DFT (r2SCAN) predicts that RhIrB2 [C2/m, #12] has a conventional cell volume of 164.6 Å³ and a number of atoms in the cell of 16.